{"compound": "Sc₂InAuO₆", "space_group": "#2", "method": "PBEsol", "volume of the conventional unit cell (Z = 1) [Å³]": 116.4}
{"compound": "Ni₄O₃F₂", "space_group": "#164", "method": "PBE", "unit-cell volume (9 atoms) [Å³]": 97.47}
{"compound": "Pb₃C₂Ge", "space_group": "#6", "method": "PBE", "conventional cell volume [Å³]": 282.3, "number of atoms in the cell": 12}
{"compound": "Y₃Co₃As₄", "space_group": "#220", "method": "PBE", "cell volume V [Å³]": 738.8, "number of atoms in the cell": 40}
{"compound": "Al₂CS", "space_group": "#160", "method": "PBEsol", "unit cell volume (hexagonal axes) [Å³]": 189.5, "number of formula units Z": 3}
{"compound": "Ca3RhN3", "space_group": "P63/m", "method": "PBEsol", "conventional cell volume [Å³]": 222.3, "number of atoms in the cell": 14}
{"compound": "Tl4Ca3Mn2S7", "space_group": "P3m1", "method": "r2SCAN", "cell volume V [Å³]": 422.2, "number of formula units Z": 1}
{"compound": "TiIrRhPt", "space_group": "#47", "method": "PBEsol", "unit-cell volume (Z = 1) [Å³]": 56.52}
{"compound": "alpha-PbO₂", "space_group": "#60", "method": "MACE-MPA-0 (machine-learned potential)", "unit cell volume [Å³]": 172.8, "number of atoms in the cell": 12}
{"compound": "Au₂Ga₂Sn", "space_group": "#194", "method": "r2SCAN", "volume of the unit cell [Å³]": 204.0, "number of formula units Z": 2}
{"compound": "LiPd₅", "space_group": "#12", "method": "r2SCAN", "unit-cell volume (12 atoms) [Å³]": 174.5}
{"compound": "Ba₃SrS₆", "space_group": "#44", "method": "PBEsol", "unit cell volume [Å³]": 531.7, "number of formula units Z": 2}
{"compound": "MgFeS2", "space_group": "P4/mmm", "method": "r2SCAN", "unit-cell volume (4 atoms) [Å³]": 66.72}
{"compound": "MgZn₃S₃Te", "space_group": "#31", "method": "r2SCAN", "unit cell volume [Å³]": 358.9, "number of formula units Z": 2}
{"compound": "YZrIr₂Al", "space_group": "#119", "method": "PBEsol", "unit cell volume (10 atoms) [Å³]": 194.8}
{"compound": "GaAl₃N₄", "space_group": "#31", "method": "r2SCAN", "volume of the unit cell [Å³]": 170.4, "number of atoms in the cell": 16}
{"compound": "Sr2PbO2S2", "space_group": "C2/m", "method": "PBEsol", "unit cell volume (Z = 2) [Å³]": 287.3}
{"compound": "γ-Si3N4", "space_group": "Fd-3m", "method": "r2SCAN", "cell volume V [Å³]": 462.3, "number of formula units Z": 8, "volume per atom [Å³]": 8.255}
{"compound": "La₄Sc₄CO₁₀", "space_group": "#12", "method": "r2SCAN", "conventional cell volume [Å³]": 533.5, "number of formula units Z": 2}
{"compound": "CuTaN₂", "space_group": "#141", "method": "HSE06", "cell volume [Å³]": 174.7, "number of atoms in the cell": 16}
{"compound": "Na₂Al₂SSe₃", "space_group": "#5", "method": "LDA", "conventional cell volume [Å³]": 381.8, "number of formula units Z": 2, "volume per atom [Å³]": 23.86}
{"compound": "NaMgMn(PO4)2", "space_group": "Cm", "method": "r2SCAN+U", "conventional cell volume (Z = 2) [Å³]": 287.6, "volume per atom [Å³]": 11.06}
{"compound": "GeHfO₂S", "space_group": "#123", "method": "r2SCAN", "cell volume V [Å³]": 83.03, "number of formula units Z": 1, "volume per atom [Å³]": 16.61}
{"compound": "CaPtAgGe₂", "space_group": "#119", "method": "HSE06", "unit cell volume [Å³]": 195.9, "number of atoms in the cell": 10, "volume per atom [Å³]": 19.59}
{"compound": "NiSnTe4", "space_group": "P2/m", "method": "r2SCAN+rVV10", "unit cell volume (6 atoms) [Å³]": 161.6}
{"compound": "AlLi", "space_group": "#187", "method": "PBE", "volume of the unit cell (2 atoms) [Å³]": 32.60, "volume per atom [Å³]": 16.30}
{"compound": "Bi4CdSe7", "space_group": "P-3m1", "method": "optB86b-vdW", "volume of the conventional unit cell [Å³]": 334.4, "number of atoms in the cell": 12, "volume per atom [Å³]": 27.87}
{"compound": "Ba₂OS", "space_group": "#166", "method": "PBE+D3(BJ)", "unit cell volume (hexagonal axes) [Å³]": 316.8, "number of formula units Z": 3}
{"compound": "In₃Ni₂", "space_group": "#71", "method": "r2SCAN", "conventional cell volume (Z = 2) [Å³]": 181.4}
{"compound": "MgLu₂C₂", "space_group": "#164", "method": "revPBE", "cell volume (Z = 1) [Å³]": 78.33}
{"compound": "TiVC", "space_group": "#119", "method": "MACE-MPA-0 (machine-learned potential)", "conventional cell volume [Å³]": 145.1, "number of atoms in the cell": 12}
{"compound": "Ag₅TiS₄", "space_group": "#2", "method": "r2SCAN+rVV10", "volume of the conventional unit cell [Å³]": 749.6, "number of formula units Z": 4}